hcp Co (0001) surface [#194], slab: large by RPBE → adsorption energy of N by RPBE -0.10 eV, adsorption energy of NH by RPBE 0.18 eV, adsorption energy of N less that of NH by RPBE -0.28 eV